According to r2SCAN+rVV10, Ra3Zr2S7 in I4/mmm, no. 139 has a calculated lowest direct bandgap of 1.13 eV and a calculated band gap in the presence of spin-orbit coupling of 0.90 eV. At the r2SCAN meta-GGA level, Li12PuN6 in R-3 shows a calculated lowest direct bandgap of 0.92 eV. As measured, KrF2 (solid) has a density of 3.24 g/cm³ (tetragonal, calculated from lattice constants, X-ray). At the PBE0 level, KrF2 in I4/mmm, no. 139 shows a calculated lowest direct bandgap of 6.50 eV, a D_calc of 3.06 g cm⁻³ and an energy relative to the most stable decomposition products of 64 meV per atom. At the HSE06 hybrid DFT level, AgPtGaO4 in Imma shows a calculated lowest direct bandgap of 2.54 eV, a calculated band gap in the presence of spin-orbit coupling of 2.23 eV and a calculated minimum direct band gap with spin-orbit coupling of 2.60 eV.